[r2SCAN+rVV10] (SF3)(BF4) (I23), (301) surface: surface energy per unit area = 0.04 J/m²
[r2SCAN+rVV10 with HSE06 band edges] P63/mmc C(0001) on Cmc21 Y3GaO6(110) (remark: this method failed a lab check: a barrier's change between two metals on one substrate): Schottky barrier Φ_n = 3.89 eV, Schottky barrier Φ_p = 1.54 eV
[r²SCAN] Ag5Zn4Ga (P4/mmm): Re ε_r at 633 nm wavelength = -16, imaginary part of the dielectric constant at a wavelength of 633 nm = 14
[r2SCAN+rVV10] Cu(NO3)2 (P-1): m_h* (13° from b) = 2.2 m_0, hole mass 22° off the a-axis = 7.2 m_0, hole effective mass at 17° from the normal to the ab plane = 18 m_0